Calculations on TaTiC [P31m] with GAM yield a unit cell volume (Z = 3) of 118.9 Å³.